Calculated properties

| Crystal | Space group | Theory | Result |
|---|---|---|---|
| Ni5Cu3 | No. 65 | EAM (force field) | unit-cell volume (16 atoms) 179.7 Å³ |
| TlBiMn2O6 | No. 146 | r²SCAN+rVV10 | unit-cell volume (hexagonal axes, 30 atoms) 436.2 Å³ |
| Ca2TiGeO6 | No. 87 | DFT (r2SCAN) | volume of the conventional unit cell 216.4 Å³; number of atoms in the cell 20 |
| MgCoSi2 | No. 63 | DFT (PBE) | unit cell volume (16 atoms) 222.1 Å³; volume per atom 13.88 Å³ |
| CuNbO4 | No. 57 | DFT (r2SCAN) | unit cell volume (Z = 4) 283.2 Å³ |
| PbZrSn2O7 | No. 11 | DFT (PBEsol) | cell volume V (22 atoms) 316.6 Å³ |
| Na3TeF | Pm-3m | DFT (PBE) | unit-cell volume (5 atoms) 106.1 Å³ |
| TiMoN2 | P-3m1 | DFT (PBEsol) | cell volume 38.45 Å³; number of formula units Z 1 |